DFT results

crystal	space group	functional	result
CdSnZn2Te4	C2/m, monoclinic	r2SCAN	unit cell volume 424.4 Å³; number of atoms in the cell 16; volume per atom 26.53 Å³
CaMgF4	P4/mmm, tetragonal	PBE	unit cell volume (Z = 1) 73.79 Å³
Sr5Pb2S2I10	P3m1, trigonal	r2SCAN+rVV10	unit cell volume 759.6 Å³; number of formula units Z 1
MgZnO2	R-3m	PBEsol	unit cell volume (hexagonal axes) 114.4 Å³; number of atoms in the cell 12; volume per atom 9.531 Å³
NaRh6Sb4	P-6m2	r2SCAN+rVV10	unit cell volume 195.0 Å³; number of formula units Z 1
K3MoCl6	P21/c	r2SCAN+U+rVV10	unit cell volume (Z = 4) 1078 Å³
MnCo3N	P4/mmm, tetragonal	r2SCAN	unit cell volume (5 atoms) 53.65 Å³
Cd2AsCl	R3m, rhombohedral	WC	unit cell volume (hexagonal axes, 12 atoms) 343.6 Å³; volume per atom 28.63 Å³
ordered Ga3.5Al0.5NSb3	R3m, rhombohedral	r2SCAN	unit cell volume (hexagonal axes) 1173 Å³; number of atoms in the cell 48
potassium borohydride	F-43m, cubic	PBEsol	unit cell volume (24 atoms) 324.2 Å³
cadmium telluride	P4_2/mnm, tetragonal	r2SCAN+rVV10	unit cell volume 291.3 Å³; number of formula units Z 4; volume per atom 36.41 Å³
BaCaFe4O7	Cc, monoclinic	r2SCAN+U	unit cell volume 730.1 Å³; number of formula units Z 4